| Formula | Symmetry | Case | Theory | Remark | Result | lab value |
|---|---|---|---|---|---|---|
| Sc2Ir2B (scandium iridium boride) | I4/mmm | - | r²SCAN | - | density 10.65 g/cm³; energy above competing phases 228 meV/atom; cohesive energy 6.50 eV/atom; states at Fermi level 0.38 per eV per atom | - |
| MnPS3 | C2/m | on the r2SCAN+rVV10 structure | G0W0 from r²SCAN | - | theoretical least direct gap 3.19 eV | optical gap 3.0 eV (monoclinic) |
| Y3Rh9Sn3B2 (yttrium rhodium tin boride) | P-62m | - | r²SCAN | metallic, and in good metals electrons carry most of the heat | bulk over shear modulus 2.31; longitudinal sound speed 5.38 km/s; transverse sound speed 2.82 km/s; mean sound speed 3.15 km/s; Debye temperature 374 K; minimum lattice thermal conductivity 0.97 W/(m K) | - |
| zinc blende ZnS | F-43m | aluminum substituting for zinc complexed with silver substituting for zinc | HSE06 | - | transition level above valence band (+1/0) 0.25 eV; transition level below conduction band (+1/0) 3.13 eV | - |
| SrCa3S4 | P4/mmm | - | BEEF-vdW | - | formation energy -2.27 eV per atom | - |
| Zr5Pb3Si | P63/mcm | - | r²SCAN | without LO-TO splitting | highest zone-center phonon 362 cm⁻¹ | - |
| Sr-Au-Al compound Sr2AuAl | R3m | - | r²SCAN+rVV10 | - | net spin moment (with spin-orbit coupling) 0.16 μB per formula unit | - |
| amorphous Ti0.6Y0.4O1.8/SiGe | - | - | r²SCAN with hybrid band edges | a learned potential made the glass; this method failed its lab check | electron barrier 1.137 eV; hole barrier 3.067 eV | - |